When FePb2 in P42/mnm is calculated with DFT-r2SCAN (remark: not the ground state), the volume of the unit cell (Z = 2) is 159.6 Å³. When CaCu5-type LaCu5 is calculated with PET-OMat-S (machine-learned potential), the volume of the unit cell (6 atoms) is 95.26 Å³. When Ga3AlNAs3 in Cm is calculated with PET-OMAD-S (machine-learned potential), the volume of the unit cell is 309.3 Å³ and the number of formula units Z is 2. When Mg3BiN in P63/mmc is calculated with DFT-r2SCAN, the volume of the unit cell (10 atoms) is 188.8 Å³. When YAuOSe in Cmme is calculated with DFT-PBEsol, the volume of the unit cell (Z = 4) is 291.6 Å³. When Zn3BiPAs2 in P-6m2 is calculated with MACE-MPA-0 (machine-learned potential), the volume of the unit cell (Z = 1) is 194.8 Å³. When Sr2ZnSeO6 in Fm-3m is calculated with BLYP+D3(BJ), the volume of the unit cell is 491.9 Å³ and the number of atoms in the cell is 40. We ran DFT-PBEsol on Rb6BiAsS8 in P-43m and found that its volume of the unit cell is 501.1 Å³ and its number of formula units Z is 1.